{"compound": "trigonal HfZrSiSe6", "space_group": "P3m1, no. 156", "method": "LAK", "mean density of states in a window of roughly ±0.2 eV centred on EF [states/eV per atom]": 0.415}
{"compound": "scheelite-type LuVO4", "space_group": "I4_1/a, no. 88", "system": "uniaxial ε_[100] = +2.4%, ε⊥ = 0", "method": "PBEsol", "electron effective mass m* [m0]": 2.07}
{"compound": "tetragonal TiNbZn2", "space_group": "P4/mmm, no. 123", "method": "SCAN", "remark": "doubtful: it includes the strain energy of another functional's geometry", "formation energy [eV per atom]": -0.23}
{"compound": "tetragonal Sc5GaTe4", "space_group": "I4/m, no. 87", "system": "under an applied pressure of 0.5 GPa", "method": "PBEsol", "mean density of states in a window of roughly ±0.2 eV centred on EF [states/eV per atom]": 0.490}
{"compound": "trigonal PbAs2O6", "space_group": "P-31m, no. 162", "system": "for T = 600 K", "method": "r2SCAN", "third-order force as a percentage of the second-order force for classical thermal displacements": 16, "percentage contribution of four-phonon processes to the scattering of heat-carrying phonons": 12, "off-diagonal contribution to lattice thermal conductivity in percent": 10}
{"compound": "PdAsO4·H2O", "space_group": "C2/c", "method": "r2SCAN", "hull distance [meV atom⁻¹]": 10, "crystal binding energy relative to isolated atoms [eV per atom]": 3.83, "theoretical density [g/cc]": 4.50}
{"compound": "stibioclaudetite (SbAsO3)", "method": "r²SCAN and r²SCAN+rVV10", "highest longitudinal-optic (LO) polar mode frequency [cm^-1]": 811}
{"compound": "monoclinic La2(CN2)3", "space_group": "C2/m, no. 12", "method": "r2SCAN", "formation energy [eV per atom]": -0.92, "expt.": "La2(CN2)3 (phase not stated): formation enthalpy = -229 kcal/mol (298 K)"}